First-principles data

1. orthorhombic Ga₂TiO₅ (Cmcm, #63): DFT (r2SCAN) field gradient Vzz (Ga) -6.01 ×10²¹ V/m², field gradient's asymmetry (Ga) 0.99, quadrupole coupling size (Ga) 24.9 MHz, highest NQR line (Ga) 14.3 MHz, field gradient Vzz (Ti) 0.39 ×10²¹ V/m², field gradient's asymmetry (Ti) 0.68
2. rhombohedral Nb₂V₃Ga (R3̄m, #166): DFT (r2SCAN) volume 15.1 Å³ per atom
3. monoclinic Cs₂Sr₂STe₂ (C2/m, #12): DD-r2SCANH calculated band gap 4.13 eV
4. triclinic Fe₃Ga₃Si₂ (P1̄, #2): DFT (r2SCAN) energy of formation -0.04 eV per atom